Simulation summary

Q: What does r²SCAN give for Ca2LaNbO6 [Pc]?
A: The highest phonon frequency is 738 cm-1, the highest longitudinal phonon frequency at gamma is 735 cm-1, the mean phonon frequency is 314 cm-1, the Debye temperature of the mean phonon frequency is 602 K, the widest phonon gap is 44 cm-1 and the zero point energy is 58.3 meV/atom.

Task: estimate the r2SCAN+U result for CoLaSrO4 [Cmcm].
Answer: highest phonon frequency 768 cm-1, mean phonon frequency 306 cm-1, Debye temperature of the mean phonon frequency 588 K, widest phonon gap 15 cm-1, zero point energy 57.0 meV/atom and isochoric specific heat at 298 K 0.408 J/(g K)

Task: estimate the r²SCAN result for Co5NiS8 [F-43m].
Answer: highest phonon frequency 404 cm-1, mean phonon frequency 265 cm-1, Debye temperature of the mean phonon frequency 508 K, widest phonon gap 0 cm-1, zero point energy 49.3 meV/atom and isochoric specific heat at 298 K 0.495 J/(g K)

Task: estimate the r²SCAN result for rhodium(IV) fluoride (RhF4) [Fdd2] (remark: may be too low, without LO-TO splitting).
Answer: highest phonon frequency 693 cm-1

Task: estimate the r2SCAN+rVV10 result for TiCu2Cs2Se4 [P42/mcm].
Answer: highest phonon frequency 358 cm-1, highest longitudinal phonon frequency at gamma 358 cm-1, mean phonon frequency 137 cm-1, Debye temperature of the mean phonon frequency 262 K, widest phonon gap 107 cm-1 and zero point energy 25.4 meV/atom

Q: What does r²SCAN give for PdRuHf2Sb2 [I-42d]?
A: The highest phonon frequency is 245 cm-1, the highest longitudinal phonon frequency at gamma is 245 cm-1, the mean phonon frequency is 149 cm-1, the Debye temperature of the mean phonon frequency is 286 K, the widest phonon gap is 0 cm-1 and the zero point energy is 27.7 meV/atom.

Task: estimate the r2SCAN+U result for Sr2CoRuO6 [C2/m].
Answer: highest phonon frequency 763 cm-1, mean phonon frequency 312 cm-1, Debye temperature of the mean phonon frequency 598 K, widest phonon gap 66 cm-1, zero point energy 57.9 meV/atom and isochoric specific heat at 298 K 0.468 J/(g K)

Q: What does r²SCAN give for AlInN2 [I-42d]?
A: The highest phonon frequency is 795 cm-1, the highest longitudinal phonon frequency at gamma is 795 cm-1, the mean phonon frequency is 430 cm-1, the Debye temperature of the mean phonon frequency is 825 K, the widest phonon gap is 38 cm-1 and the zero point energy is 80.0 meV/atom.

Task: estimate the r²SCAN result for CuLaSeS [P21/c].
Answer: highest phonon frequency 302 cm-1, highest longitudinal phonon frequency at gamma 302 cm-1, mean phonon frequency 148 cm-1, Debye temperature of the mean phonon frequency 284 K, widest phonon gap 15 cm-1 and zero point energy 27.5 meV/atom

Q: What does r²SCAN give for RuY2O6 [P21/c] (remark: may be too low, without LO-TO splitting)?
A: The highest phonon frequency is 709 cm-1.

Q: What does r2SCAN+rVV10 give for AlHg2CuSe4 [I-4] (remark: may be too low, without LO-TO splitting)?
A: The highest phonon frequency is 367 cm-1.

Task: estimate the r²SCAN result for SnZnLa [P63/mmc].
Answer: highest phonon frequency 188 cm-1, mean phonon frequency 116 cm-1, Debye temperature of the mean phonon frequency 223 K, widest phonon gap 18 cm-1, zero point energy 21.6 meV/atom and isochoric specific heat at 298 K 0.225 J/(g K)

Task: estimate the r2SCAN+rVV10 result for Cd3ZnTe4 [P-43m].
Answer: highest phonon frequency 182 cm-1, highest longitudinal phonon frequency at gamma 182 cm-1, mean phonon frequency 107 cm-1, Debye temperature of the mean phonon frequency 206 K, widest phonon gap 0 cm-1 and zero point energy 20.0 meV/atom

Task: estimate the r²SCAN result for D024 TiPt3 [P63/mmc].
Answer: highest phonon frequency 253 cm-1, mean phonon frequency 139 cm-1, Debye temperature of the mean phonon frequency 267 K, widest phonon gap 0 cm-1, zero point energy 25.8 meV/atom and isochoric specific heat at 298 K 0.151 J/(g K)

Task: estimate the r²SCAN result for SrBa3F8 [I4/mmm].
Answer: highest phonon frequency 351 cm-1, highest longitudinal phonon frequency at gamma 351 cm-1, mean phonon frequency 189 cm-1, Debye temperature of the mean phonon frequency 362 K, widest phonon gap 28 cm-1 and zero point energy 35.1 meV/atom

Task: estimate the r2SCAN+U result for VNiMg14O16 [P4/mmm].
Answer: highest phonon frequency 697 cm-1, highest longitudinal phonon frequency at gamma 690 cm-1, mean phonon frequency 393 cm-1, Debye temperature of the mean phonon frequency 753 K, widest phonon gap 0 cm-1 and zero point energy 73.0 meV/atom

Q: What does r²SCAN give for cubanite (Fe2CuS3) [Pnma]?
A: The highest phonon frequency is 403 cm-1, the highest longitudinal phonon frequency at gamma is 403 cm-1, the mean phonon frequency is 219 cm-1, the Debye temperature of the mean phonon frequency is 420 K, the widest phonon gap is 40 cm-1 and the zero point energy is 40.7 meV/atom.

Task: estimate the r²SCAN result for CaN [C2/m] (remark: may be too low, without LO-TO splitting).
Answer: highest phonon frequency 1498 cm-1

Task: estimate the r2SCAN+U result for GaCoCuF6 [P-31c] (remark: may be too low, without LO-TO splitting).
Answer: highest phonon frequency 508 cm-1

Task: estimate the r2SCAN+U result for SrCr(PO4)2 [C2/m] (remark: has imaginary modes; may be too low, without LO-TO splitting).
Answer: highest phonon frequency 1174 cm-1

Task: estimate the r²SCAN result for IrNi8 [I4/mmm].
Answer: highest phonon frequency 290 cm-1, mean phonon frequency 199 cm-1, Debye temperature of the mean phonon frequency 382 K, widest phonon gap 0 cm-1, zero point energy 37.1 meV/atom and isochoric specific heat at 298 K 0.313 J/(g K)

Q: What does r2SCAN+rVV10 give for hexagonal BaZrSe3 [P63/mmc] (remark: has imaginary modes; may be too low, without LO-TO splitting)?
A: The highest phonon frequency is 305 cm-1.

Q: What does r²SCAN give for trithorium tetraphosphide (Th3P4) [I-43d]?
A: The highest phonon frequency is 307 cm-1, the mean phonon frequency is 181 cm-1, the Debye temperature of the mean phonon frequency is 347 K, the widest phonon gap is 66 cm-1, the zero point energy is 33.6 meV/atom and the isochoric specific heat at 298 K is 0.198 J/(g K).

Q: What does r²SCAN give for Ni3CoSi8 [Pm-3m]?
A: The highest phonon frequency is 446 cm-1, the mean phonon frequency is 299 cm-1, the Debye temperature of the mean phonon frequency is 574 K, the widest phonon gap is 0 cm-1, the zero point energy is 55.7 meV/atom and the isochoric specific heat at 298 K is 0.543 J/(g K).